Researchers measured Cu2Mg (Cu2Mg type, Fd-3m, Z = 8) and found that its unit-cell volume is 346 Å³.